Computed values

Compound; Functional; Remark; Result
I4/mmm WSi2(001) on C2/m TiO(20-1); r2SCAN+rVV10; -; "W_sep 2.88 J/m2; d_min (film–substrate) 2.48 angstrom; interfacial contact potential 1.85 eV"
LaAlO₃(112̄0)–Ni(111) interface; r2SCAN+rVV10; this method failed a lab check: a work of adhesion's change between two substrates; "W_sep 1.46 J/m2; W_adh (upper limit 2 × metal surface energy) 1.46 J/m2; wetting angle 114 °"
TiSi₂(010) (Cmcm) on cubic Ir(100), fit 3; r2SCAN+rVV10; -; "W_sep 5.44 J/m2; d_min (film–substrate) 2.29 angstrom; interfacial contact potential -0.450 eV"
face-centered cubic Pd(110) on cubic ThO₂(111); r2SCAN+rVV10; this method failed a lab check: work of separation; W_sep 1.48 J/m2
trigonal Ag₂BaS₂(0001) on cubic Si(100), fit 3; r2SCAN+rVV10; -; "W_sep 1.13 J/m2; d_min (film–substrate) 2.23 angstrom; interface dipole barrier -1.00 eV"
C-terminated MoC(0001)–Cr(110) interface; r2SCAN+rVV10; -; "W_sep 7.35 J/m2; W_adh (upper limit 2 × metal surface energy) 6.27 J/m2; wetting angle 0 °; interface distance d_int 1.26 angstrom"
tetragonal Nb₂₁S₈(100) on bct In(110); r2SCAN+rVV10; -; "W_sep 2.22 J/m2; d_min (film–substrate) 2.96 angstrom; interfacial contact potential -0.06 eV"
tetragonal Mo₅Si₃(101) on orthorhombic Cu₂GeTe₃(121); r2SCAN+rVV10; -; "W_sep 2.58 J/m2; d_min (film–substrate) 2.56 angstrom; interfacial contact potential -0.0854 eV"
Im-3m W(110) on Cmcm Ta3N5(110); r2SCAN+rVV10; this method failed a lab check: work of separation; W_sep 2.80 J/m2
orthorhombic Sb₂Se₃(101) on rhombohedral KPrO₂(101̄4); r2SCAN+rVV10; -; "W_sep 0.45 J/m2; d_min (film–substrate) 1.95 angstrom; interface dipole barrier 1.91 eV"
B2 TbZn(110) on cubic LuPd(110); r2SCAN+rVV10; -; "W_sep 2.75 J/m2; d_min (film–substrate) 3.00 angstrom; interfacial contact potential 0.131 eV"
hexagonal YSi₂(112̄0) on cubic HfO₂(111); r2SCAN+rVV10; this method failed a lab check: work of separation; W_sep 0.83 J/m2
P4/nmm LaSF(001) on F-43m SiC(110); r2SCAN+rVV10; -; "W_sep 0.86 J/m2; d_min (film–substrate) 1.84 angstrom; interface dipole barrier -0.71 eV"
tetragonal CuAl₂(110) on cubic CsBr(110); r2SCAN+rVV10; this method failed a lab check: work of separation; W_sep 0.44 J/m2
half-Heusler YPtSb(110) on cubic CdTe(110); r2SCAN+rVV10; -; "W_sep 1.34 J/m2; d_min (film–substrate) 2.80 angstrom; interface dipole barrier -0.21 eV"
N-terminated tungsten carbide-structured TaN(0001)–Ag(001) interface; r2SCAN+rVV10; -; "W_sep 1.88 J/m2; W_adh (upper limit 2 × metal surface energy) 1.88 J/m2; wetting angle 63 °; interface distance d_int 2.00 angstrom"
defect chalcopyrite ZnAl₂Te₄(100) on cubic ZnTe(100); r2SCAN+rVV10; -; "W_sep 1.30 J/m2; d_min (film–substrate) 2.58 angstrom; interface dipole barrier -0.32 eV"
Im-3m Ta(111) on P63/mmc Ti2AlC(0001); r2SCAN+rVV10; -; "W_sep 4.09 J/m2; d_min (film–substrate) 2.60 angstrom; interfacial contact potential -0.88 eV"
orthorhombic TiGe₂(010) on orthorhombic Ag₃Sn(100), fit 2; r2SCAN+rVV10; -; "W_sep 1.80 J/m2; d_min (film–substrate) 2.54 angstrom; interfacial contact potential 0.0237 eV"
P4/mmm TaRu(101) on Pm-3m HoTl(100); r2SCAN+rVV10; -; "W_sep 3.26 J/m2; d_min (film–substrate) 2.62 angstrom; interfacial contact potential 1.14 eV"
cubic CdSe(110) on cubic CsH(110), fit 3; r2SCAN+rVV10; -; "W_sep 1.03 J/m2; d_min (film–substrate) 1.83 angstrom; interface dipole barrier 3.09 eV"
orthorhombic BiNbO₄(010) on orthorhombic PdF₄(100); r2SCAN+rVV10; -; "W_sep 1.02 J/m2; d_min (film–substrate) 2.28 angstrom; interface dipole barrier -5.52 eV"
Pmn21 Cu3AsS4(110) on Fd-3m Mg2GeO4(111); r2SCAN+rVV10; -; "W_sep 1.41 J/m2; d_min (film–substrate) 1.94 angstrom; interface dipole barrier -1.46 eV"
rhombohedral LiNbO₃(112̄0) on tetragonal MgAs₄(103); r2SCAN+rVV10; -; "W_sep 0.743 J/m2; d_min (film–substrate) 1.84 angstrom; interface dipole barrier -1.02 eV"